Simulation summary

formula, space group, system, method, Seebeck coefficient at 300 K and a carrier concentration of 1e+18 cm⁻³ [μV/K], Seebeck coefficient at 300 K and a carrier concentration of 1e+19 cm⁻³ [μV/K], Seebeck coefficient at 300 K and a carrier concentration of 1e+20 cm⁻³ [μV/K], Seebeck coefficient at 300 K and a carrier concentration of 1e+21 cm⁻³ [μV/K]
barium calcium molybdenum oxide (Ba2CaMoO6), "Fm-3m, No. 225", n-type carriers, r²SCAN with spin–orbit coupling, -600, -402, -212, -70